Compound	Symmetry	Functional	Result	experiment
Mn5NiRh4	#123	r²SCAN	energy above the convex hull 8 meV/atom; atomization energy per atom 4.65 eV atom⁻¹; total DOS at the Fermi energy 0.65 per eV per atom; Sommerfeld constant without mass enhancement 15.4 mJ/(mol K²); ρ 9.10 g/cm³	-
Pd4SiP	#62	r²SCAN	energy above the convex hull 10 meV/atom; atomization energy per atom 4.67 eV atom⁻¹; total DOS at the Fermi energy 0.35 per eV per atom; Sommerfeld constant without mass enhancement 4.98 mJ/(mol K²); ρ 9.38 g/cm³	-
Y2Ni15Zn2	#166	r²SCAN	energy above the convex hull 26 meV/atom; atomization energy per atom 4.47 eV atom⁻¹; total DOS at the Fermi energy 0.83 per eV per atom; Sommerfeld constant without mass enhancement 37.2 mJ/(mol K²); ρ 8.33 g/cm³	-
Ba2TeI	R-3m	r²SCAN+rVV10	energy above the convex hull 0.0 meV/atom; atomization energy per atom 3.98 eV atom⁻¹; total DOS at the Fermi energy 0.45 per eV per atom; Sommerfeld constant without mass enhancement 4.20 mJ/(mol K²); ρ 5.20 g/cm³; ΔE_f with SOC -1.866 eV atom⁻¹	-
CoNiAl2	P4/mmm	r²SCAN	energy above the convex hull 0.0 meV/atom; atomization energy per atom 4.75 eV atom⁻¹; total DOS at the Fermi energy 0.33 per eV per atom; Sommerfeld constant without mass enhancement 3.12 mJ/(mol K²); ρ 6.14 g/cm³	-
YMg2Ga	#123	r²SCAN	energy above the convex hull 114 meV/atom; atomization energy per atom 2.92 eV atom⁻¹; total DOS at the Fermi energy 0.44 per eV per atom; Sommerfeld constant without mass enhancement 4.12 mJ/(mol K²); ρ 3.85 g/cm³	-
CaIrZnSi2	I-4m2	r²SCAN	energy above the convex hull 90 meV/atom; atomization energy per atom 4.61 eV atom⁻¹; total DOS at the Fermi energy 0.49 per eV per atom; Sommerfeld constant without mass enhancement 5.70 mJ/(mol K²); ρ 6.98 g/cm³; ΔE_f with SOC -0.600 eV atom⁻¹	-
YScI4	P2/m	r²SCAN+rVV10	energy above the convex hull 57 meV/atom; atomization energy per atom 3.75 eV atom⁻¹; total DOS at the Fermi energy 0.53 per eV per atom; Sommerfeld constant without mass enhancement 7.44 mJ/(mol K²); ρ 5.10 g/cm³; ΔE_f with SOC -1.334 eV atom⁻¹	-
LaRh2Sn4	#62	r²SCAN	energy above the convex hull 0.0 meV/atom; atomization energy per atom 4.66 eV atom⁻¹; total DOS at the Fermi energy 0.31 per eV per atom; Sommerfeld constant without mass enhancement 5.18 mJ/(mol K²); ρ 8.93 g/cm³; ΔE_f with SOC -0.676 eV atom⁻¹	-
Sc6SnSe5	#12	r²SCAN	energy above the convex hull 47 meV/atom; atomization energy per atom 4.96 eV atom⁻¹; total DOS at the Fermi energy 0.52 per eV per atom; Sommerfeld constant without mass enhancement 14.6 mJ/(mol K²); ρ 5.10 g/cm³; ΔE_f with SOC -1.617 eV atom⁻¹	-
FeRh5Pd2	#139	r²SCAN	energy above the convex hull 61 meV/atom; atomization energy per atom 5.03 eV atom⁻¹; total DOS at the Fermi energy 1.01 per eV per atom; Sommerfeld constant without mass enhancement 18.96 mJ/(mol K²); ρ 11.68 g/cm³	-
BiNiSe	#156	r²SCAN+rVV10	energy above the convex hull 37 meV/atom; atomization energy per atom 3.63 eV atom⁻¹; total DOS at the Fermi energy 0.42 per eV per atom; Sommerfeld constant without mass enhancement 2.97 mJ/(mol K²); ρ 9.25 g/cm³; ΔE_f with SOC -0.223 eV atom⁻¹	-
Ti6TaAl3	P21/m	r²SCAN	energy above the convex hull 57 meV/atom; atomization energy per atom 4.95 eV atom⁻¹; total DOS at the Fermi energy 0.82 per eV per atom; Sommerfeld constant without mass enhancement 19.4 mJ/(mol K²); ρ 5.45 g/cm³; ΔE_f with SOC -0.271 eV atom⁻¹	-
Ti2PdC	#160	r²SCAN	energy above the convex hull 66 meV/atom; atomization energy per atom 6.01 eV atom⁻¹; total DOS at the Fermi energy 0.85 per eV per atom; Sommerfeld constant without mass enhancement 8.00 mJ/(mol K²); ρ 6.77 g/cm³	-
CaAl2	#74	r²SCAN	energy above the convex hull 32 meV/atom; atomization energy per atom 3.42 eV atom⁻¹; total DOS at the Fermi energy 0.31 per eV per atom; Sommerfeld constant without mass enhancement 2.16 mJ/(mol K²); ρ 2.30 g/cm³	CaAl2 (Fd-3m): density 2.405 g/cm³ (X-ray density)
BiMn6O8(PO4)	#216	r²SCAN+U	energy above the convex hull 27 meV/atom; total DOS at the Fermi energy 0.24 per eV per atom; Sommerfeld constant without mass enhancement 11.4 mJ/(mol K²); ρ 5.53 g/cm³; ΔE_f with SOC -2.046 eV atom⁻¹	-
Hf3Co8Pd	#160	r²SCAN	energy above the convex hull 36 meV/atom; atomization energy per atom 5.36 eV atom⁻¹; total DOS at the Fermi energy 0.83 per eV per atom; Sommerfeld constant without mass enhancement 23.6 mJ/(mol K²); ρ 11.56 g/cm³; ΔE_f with SOC -0.279 eV atom⁻¹	-
Cr3Ni12Zn	P4/mmm	r²SCAN	energy above the convex hull 15 meV/atom; atomization energy per atom 4.25 eV atom⁻¹; total DOS at the Fermi energy 0.94 per eV per atom; Sommerfeld constant without mass enhancement 35.5 mJ/(mol K²); ρ 8.76 g/cm³	-
K3Cu2CrCl9	#164	r²SCAN+U	energy above the convex hull 27 meV/atom; total DOS at the Fermi energy 0.16 per eV per atom; Sommerfeld constant without mass enhancement 5.7 mJ/(mol K²); ρ 2.97 g/cm³	-
YMn4Si2	#136	r²SCAN	energy above the convex hull 0.0 meV/atom; atomization energy per atom 4.25 eV atom⁻¹; total DOS at the Fermi energy 0.49 per eV per atom; Sommerfeld constant without mass enhancement 8.12 mJ/(mol K²); ρ 5.41 g/cm³	-
V2CrFe	#123	r²SCAN	energy above the convex hull 0.0 meV/atom; atomization energy per atom 4.46 eV atom⁻¹; total DOS at the Fermi energy 0.46 per eV per atom; Sommerfeld constant without mass enhancement 4.32 mJ/(mol K²); ρ 6.86 g/cm³	-
PdAu	#51	r²SCAN	energy above the convex hull 28 meV/atom; atomization energy per atom 3.84 eV atom⁻¹; total DOS at the Fermi energy 0.56 per eV per atom; Sommerfeld constant without mass enhancement 2.64 mJ/(mol K²); ρ 15.52 g/cm³; ΔE_f with SOC -0.093 eV atom⁻¹	-
MgSn	Amm2	r²SCAN	energy above the convex hull 174 meV/atom; atomization energy per atom 2.51 eV atom⁻¹; total DOS at the Fermi energy 0.42 per eV per atom; Sommerfeld constant without mass enhancement 2.00 mJ/(mol K²); ρ 4.95 g/cm³; ΔE_f with SOC -0.020 eV atom⁻¹	-
CoIr2	#71	r²SCAN	energy above the convex hull 47 meV/atom; atomization energy per atom 6.28 eV atom⁻¹; total DOS at the Fermi energy 1.11 per eV per atom; Sommerfeld constant without mass enhancement 7.86 mJ/(mol K²); ρ 18.64 g/cm³; ΔE_f with SOC 0.035 eV atom⁻¹	-
Ca5Ag4Sn	#123	r²SCAN	energy above the convex hull 65 meV/atom; atomization energy per atom 2.89 eV atom⁻¹; total DOS at the Fermi energy 0.64 per eV per atom; Sommerfeld constant without mass enhancement 15.1 mJ/(mol K²); ρ 4.86 g/cm³; ΔE_f with SOC -0.371 eV atom⁻¹	-
Ba3Rh2Sn2	#57	r²SCAN	energy above the convex hull 15 meV/atom; atomization energy per atom 3.98 eV atom⁻¹; total DOS at the Fermi energy 0.56 per eV per atom; Sommerfeld constant without mass enhancement 9.24 mJ/(mol K²); ρ 6.75 g/cm³; ΔE_f with SOC -0.619 eV atom⁻¹	-
Y5Sn13	#71	r²SCAN	energy above the convex hull 12 meV/atom; atomization energy per atom 4.02 eV atom⁻¹; total DOS at the Fermi energy 0.37 per eV per atom; Sommerfeld constant without mass enhancement 15.5 mJ/(mol K²); ρ 6.96 g/cm³; ΔE_f with SOC -0.522 eV atom⁻¹	-
La2Ni4GaAl	#164	r²SCAN	energy above the convex hull 15 meV/atom; atomization energy per atom 4.61 eV atom⁻¹; total DOS at the Fermi energy 0.71 per eV per atom; Sommerfeld constant without mass enhancement 13.36 mJ/(mol K²); ρ 6.89 g/cm³	-
Ca3Ag2In4	#12	r²SCAN	energy above the convex hull 2 meV/atom; atomization energy per atom 2.90 eV atom⁻¹; total DOS at the Fermi energy 0.38 per eV per atom; Sommerfeld constant without mass enhancement 8.01 mJ/(mol K²); ρ 5.74 g/cm³	-
ScPt2Ga	#139	r²SCAN	energy above the convex hull 69 meV/atom; atomization energy per atom 5.60 eV atom⁻¹; total DOS at the Fermi energy 0.18 per eV per atom; Sommerfeld constant without mass enhancement 1.68 mJ/(mol K²); ρ 13.26 g/cm³; ΔE_f with SOC -1.019 eV atom⁻¹	-
Pr2Nd2NCl5	#12	r²SCAN+rVV10	energy above the convex hull 1 meV/atom; total DOS at the Fermi energy 0.03 per eV per atom; Sommerfeld constant without mass enhancement 0.8 mJ/(mol K²); ρ 5.06 g/cm³	-
HfNb2Mo3	#123	r²SCAN	energy above the convex hull 66 meV/atom; atomization energy per atom 6.09 eV atom⁻¹; total DOS at the Fermi energy 1.00 per eV per atom; Sommerfeld constant without mass enhancement 14.10 mJ/(mol K²); ρ 10.53 g/cm³; ΔE_f with SOC -0.074 eV atom⁻¹	-